Simulation summary

Nb2Pb in I4/mmm | DFT (LDA) | volume of the conventional unit cell: 114.0 Å³ | number of atoms in the cell: 6
Pb4SSe3 in Imma | PET-MAD-S 1.6 (machine-learned potential) | volume of the conventional unit cell: 923.7 Å³ | number of atoms in the cell: 32
ScZnInC2 in P-4m2 | DFT (PBE) | volume of the conventional unit cell (5 atoms): 78.04 Å³ | volume per atom: 15.61 Å³
Ca3ZnO4 in Pm | rigid-ion Morse (force field) | volume of the conventional unit cell: 124.2 Å³ | number of formula units Z: 1
SnSiTe3 in P-31m | r²SCAN+rVV10 | volume of the conventional unit cell: 314.8 Å³ | number of formula units Z: 2 | volume per atom: 31.48 Å³
Cs4IrO4 in C2/m | DFT (r2SCAN) | volume of the conventional unit cell: 446.9 Å³ | number of atoms in the cell: 18
Hf2ZrTiO8 in Imm2 | CHGNet 0.3.0 (machine-learned potential) | volume of the conventional unit cell: 296.6 Å³ | number of atoms in the cell: 24
In in I4/mmm | PET-OMat-S (machine-learned potential) | volume of the conventional unit cell: 55.02 Å³ | number of atoms in the cell: 2 | volume per atom: 27.51 Å³